CoCuSc2 [P4/mmm]
functional: r²SCAN
field gradient Vzz (Sc): 0.80 ×10²¹ V/m²
field gradient's asymmetry (Sc): 0.18
quadrupole coupling size (Sc): 4.26 MHz
highest NQR line (Sc): 0.910 MHz
field gradient Vzz (Co): -2.54 ×10²¹ V/m²
field gradient's asymmetry (Co): 0.00

MgSe7Y4 [Cm]
functional: AM05
hole mass (harmonic mean over directions): 0.507 m_e

CsF6HgNi [Imma]
functional: r2SCAN+U shifted to the HSE06 gap
refractive index at 589 nm (along a): 1.72
refractive index at 589 nm (along b): 1.61
refractive index at 589 nm (along c): 1.70

Ba3MgZn [Cmcm]
functional: r²SCAN
absorption of a small sphere in water (400 to 700 nm): 37 μm²/μm³
absorption of a small sphere in water (700 to 1350 nm): 8.5 μm²/μm³

Li3NbO4 [P2/c]
functional: r2SCAN shifted to the HSE06 gap
refractive index at long wavelengths: 1.98
electronic permittivity: 3.92
refractive index at 589 nm: 2.02
birefringence at long wavelengths: 0.058
birefringence at 589 nm: 0.063
Abbe number: 34

ordered MgS0.8Te0.2 [I4/m]
functional: r²SCAN
formation energy: -1.48 eV/atom

orthorhombic Bi2Se3 [Pnma], V on Bi's site, site 4c at 0.34 0.25 0.96
functional: r2SCAN+rVV10 with HSE06 band edges
emission width at 300 K (electron capture at charge +1): 0.35 eV

CeN6Pu2U3 [C2/m]
functional: r²SCAN
magnetic moment: 0.36 μB/atom

Al7AuBa2 [P4mm]
functional: r²SCAN
nearest neighbours (Au–Al): 2.63 Å
nearest neighbours (Al–Al): 2.71 Å
nearest neighbours (Ba–Al): 3.42 Å

Ba15NaSn8Te24 [P1]
functional: HSEsol
density: 5.43 g/cm³
energy above competing phases: 67 meV/atom

AlGd3S7Zn [P63]
functional: r²SCAN
mean Bader basin volume (Gd): 16.8 Å³
mean Bader basin volume (Zn): 12.5 Å³
mean Bader basin volume (Al): 5.0 Å³
mean Bader basin volume (S): 27.1 Å³

Sr4Ru2O9 [P321]
functional: r²SCAN
electron effective mass: 23.00 m_e

BMg8Rh4 [Fd-3m]
functional: r²SCAN
plasma energy: 3.8 eV
root mean square Fermi speed: 0.48 ×10⁶ m/s
states of both spins at Fermi level: 0.41 per eV per atom
electron phonon coupling lambda: 0.40
transport electron phonon coupling: 0.40
phonon energy below which half of the transport coupling lies: 12 meV

clinopyroxene MgGeO3 [C2/c], Ge vacancy, in the growth that favours it most
functional: r2SCAN with HSE06 band edges
remark: further charges may be stable
formation energy with Fermi level at valence band top (charge -4): 18.27 eV

CuGeTi [P-62m]
functional: r²SCAN
nearest neighbours (Cu–Ge): 2.42 Å
nearest neighbours (Ti–Ge): 2.66 Å

monoclinic Fe2Li3O12P3
functional: r2SCAN+U shifted to the HSE06 gap
refractive index at long wavelengths: 1.72
electronic permittivity: 2.95
refractive index at 589 nm: 1.76
birefringence at long wavelengths: 0.014
birefringence at 589 nm: 0.016
Abbe number: 23